We ran DFT-r2SCAN on YRuIn₂ [Cmcm, #63] and found that its In 5p orbital occupancy per atom is 2.1 and its indium 5p band centre (filled states only, Fermi level at zero) is -2.93 eV.
We ran r2SCAN+rVV10 on the SrPtSn (100) surface [Pnma, #62] and found that its WF is 2.48 eV.
We ran r2SCAN+rVV10 on C₈H₆Br₂Cu₂N₄ [P2₁/c, #14] and found that its H 1s orbital occupancy per atom is 0.6, its VBM-referenced center of mass of the occupied H 1s partial DOS is -7.24 eV, its Br 4p orbital occupancy per atom is 5.7 and its VBM-referenced center of mass of the occupied Br 4p partial DOS is -2.49 eV.
We ran DFT-r2SCAN on Ge3(PO4)F3 [P1] (remark: signs depend on the cell's orientation) and found that its Pockels tensor component r43 is 1.80 pm/V, its Pockels tensor component r23 is -1.72 pm/V, its Pockels tensor component r33 is 1.72 pm/V, its Pockels tensor component r51 is 1.53 pm/V, its Pockels tensor component r63 is 1.38 pm/V and its Pockels tensor component r21 is 0.68 pm/V.
When the scheelite-type LiBiF₄ (101) surface (slab thickness = 9.6 Å) is calculated with DFT-HSE06, the calculated minimum direct band gap is 6.369 eV.
We ran DFT-r2SCAN on the Ca₂Mg₂Cu₆Zn₉ (112̄3) surface [R3̄m, #166] and found that its γ_surf is 1.06 J m⁻².
We ran DFT-r2SCAN on Fe4Co [C2/m] and found that its CIELAB lightness is 78, its CIELAB a* is 2, its CIELAB b* (+ yellow, − blue) is 3 and its CIE 1976 a,b chroma is 3.
We ran LDA (VWN) on vanadium tetraphosphide [C2/c, #15] and found that its DOS within ~0.2 eV of EF is 0.476 states/eV per atom.